First-principles data

ZnAg2Cu3 in Cmmm by r2SCAN => V/N 13.8 Å³/atom
cubic perovskite SnSrO3 by r2SCAN => energy of the next band above the CBM at the same k-point, relative to the CBM 3.67 eV, smallest energy separation to the next band among states near the valence band maximum 0.00 eV, hole effective mass in the lightest direction 1.88 m_0, highest hole effective mass in any crystal direction 1.88 m_0, depth of the highest opposite-spin valence state below the valence band maximum 0.00 eV, vertical energy spacing from the valence band edge to the next band below 0.00 eV